- hP6-tungsten diboride: PBEsol unit cell volume (6 atoms) 56.67 Å³
- Mg₂ScS₃ [#164]: r2SCAN+rVV10 unit cell volume (Z = 2) 210.2 Å³, volume per atom 17.52 Å³
- GdIr₂Si [#63]: r2SCAN unit cell volume 288.2 Å³, number of atoms in the cell 16, volume per atom 18.01 Å³
- LuYAl₂O₆ [#225]: MACE-MPA-0 (machine-learned potential) unit cell volume (40 atoms) 400.1 Å³
- CaHgOBr₂ [#11]: r2SCAN unit cell volume 253.7 Å³, number of formula units Z 2
- InSn₂I₅ [#140]: HSEsol unit cell volume (32 atoms) 1132 Å³, volume per atom 35.37 Å³
- AgBi₃ [#166]: r2SCAN+rVV10 unit cell volume (hexagonal axes, Z = 3) 350.4 Å³
- Ti₄CP [#119]: PBEsol unit cell volume (12 atoms) 183.8 Å³, volume per atom 15.32 Å³
- Mn₃Pd [#223]: r2SCAN unit cell volume 118.0 Å³, number of atoms in the cell 8
- Ta₃Ir₃Bi₂ [#14]: r2SCAN+rVV10 unit cell volume (Z = 8) 1312 Å³
- Li₄TiAlB₄ [#166]: r2SCAN unit cell volume (hexagonal axes) 386.1 Å³, number of formula units Z 3
- MgCdSn₈Te₁₀ [#83]: PBEsol unit cell volume 604.2 Å³, number of formula units Z 1